First-principles data

r2SCAN+rVV10 run on RbFeSe2 in C2/c, at 300 K finished: wavenumber below which vibrational modes carry 50% of the heat current = 42 cm-1, wavenumber below which vibrational modes carry 90% of the heat current = 212 cm-1
r2SCAN+rVV10 run on MnPd₂O₆ in P3̄1m, at 600 K finished: wavenumber below which vibrational modes carry 50% of the heat current = 120 cm-1, wavenumber below which vibrational modes carry 90% of the heat current = 244 cm-1
r²SCAN run on LiGdO2 in Pnma, at 300 K finished: wavenumber below which vibrational modes carry 50% of the heat current = 51 cm-1, wavenumber below which vibrational modes carry 90% of the heat current = 151 cm-1
r2SCAN+U run on BiNi2ScO6 in R3, at 600 K finished: wavenumber below which vibrational modes carry 50% of the heat current = 56 cm-1, wavenumber below which vibrational modes carry 90% of the heat current = 110 cm-1
r²SCAN run on ThCu2P2 in P-3m1, at 600 K finished: wavenumber below which vibrational modes carry 50% of the heat current = 63 cm-1, wavenumber below which vibrational modes carry 90% of the heat current = 103 cm-1
r2SCAN+rVV10 run on half-Heusler LaPdBi, at 300 K finished: wavenumber below which vibrational modes carry 50% of the heat current = 50 cm-1, wavenumber below which vibrational modes carry 90% of the heat current = 88 cm-1
r²SCAN run on C49 titanium disilicide in Cmcm, at 300 K finished: wavenumber below which vibrational modes carry 50% of the heat current = 195 cm-1, wavenumber below which vibrational modes carry 90% of the heat current = 298 cm-1
r2SCAN+U run on Y₂CoGeO₆ in P2₁/c, at 600 K finished: wavenumber below which vibrational modes carry 50% of the heat current = 74 cm-1, wavenumber below which vibrational modes carry 90% of the heat current = 235 cm-1
r²SCAN run on Y3AgGeS7 in P63, at 600 K finished: wavenumber below which vibrational modes carry 50% of the heat current = 47 cm-1, wavenumber below which vibrational modes carry 90% of the heat current = 97 cm-1
r2SCAN+rVV10 run on cadmium iodide (CdI₂) in P3̄m1, at 300 K finished: wavenumber below which vibrational modes carry 50% of the heat current = 30 cm-1, wavenumber below which vibrational modes carry 90% of the heat current = 63 cm-1
r²SCAN run on gallium phosphite (Ga₂(HPO₃)₃) in P6₃/m, at 300 K finished: wavenumber below which vibrational modes carry 50% of the heat current = 49 cm-1, wavenumber below which vibrational modes carry 90% of the heat current = 132 cm-1
r²SCAN run on HfOS in P213, at 300 K finished: wavenumber below which vibrational modes carry 50% of the heat current = 60 cm-1, wavenumber below which vibrational modes carry 90% of the heat current = 147 cm-1
r²SCAN run on ordered Mg₀.₅Cd₀.₅S in R3m, at 300 K finished: wavenumber below which vibrational modes carry 50% of the heat current = 48 cm-1, wavenumber below which vibrational modes carry 90% of the heat current = 141 cm-1
r²SCAN run on Ca5Sn2P6 in Pbam, at 300 K finished: wavenumber below which vibrational modes carry 50% of the heat current = 52 cm-1, wavenumber below which vibrational modes carry 90% of the heat current = 144 cm-1
r²SCAN run on SrCuScSe₃ in Cmcm, at 300 K finished: wavenumber below which vibrational modes carry 50% of the heat current = 44 cm-1, wavenumber below which vibrational modes carry 90% of the heat current = 143 cm-1
r²SCAN run on Na2CuScF7 in Pnma, at 300 K finished: wavenumber below which vibrational modes carry 50% of the heat current = 54 cm-1, wavenumber below which vibrational modes carry 90% of the heat current = 267 cm-1